r2SCAN predicts that YMgGaGe$_2$ (space group P3m1, #156) has a mean interband ε2 from 800 to 2500 nm of 17. r2SCAN gives ScMgAu$_6$ (space group C2/m, #12) a mean interband ε2 from 800 to 2500 nm of 38.